DFT results

| crystal | space group | method | AMSET hole drift mobility at T = 600 K [cm²/(V s)] | maximum p-type power factor at 600 K from AMSET [μW/(cm K²)] | p-type Seebeck coefficient S (10¹⁹ cm⁻³, 600 K, AMSET) [uV/K] | peak p-type ZT at 600 K with an assumed lattice thermal conductivity | AMSET hole mobility along the second-best axis at 600 K [cm²/(V s)] | Fröhlich scattering rate for holes in the pristine material at 600 K [per ps] |
|---|---|---|---|---|---|---|---|---|
| tetragonal magnesium gallium telluride MgGa2Te4 | I-4 | AMSET without the carriers' screening of phonons (r2SCAN's bands fitted to HSE06's, with spin-orbit coupling) | 23 | 13.9 | 406 | 0.58 | 22 | 96.8 |